Calculated properties

| Crystal | Space group | Case | Functional | Frequency below which heat is carried in 100 nm grains (50%) [cm-1] | Frequency below which heat is carried in 100 nm grains (90%) [cm-1] |
|---|---|---|---|---|---|
| monoclinic Cd2Se3TeZn2 | C2, #5 | T = 300 K | r2SCAN+rVV10 | 38 | 102 |
| orthorhombic Cu2NiS4Si | Fmm2, #42 | T = 600 K | r2SCAN meta-GGA | 55 | 107 |
| Ba2Ni3O8 | C2/m | at 600 K | r2SCAN+U | 81 | 315 |
| β-AsCrO4 | - | T = 300 K | r2SCAN+U | 106 | 239 |